Computed values

- Co4HfMo (F-43m, cubic): DFT-r2SCAN magnetic moment per atom 1.2 μ_B/atom
- GdNi2P2 (I4/mmm, tetragonal): DFT-r2SCAN (ρλ)_max (worst transport axis) 17.8 ×10⁻¹⁶ Ω m²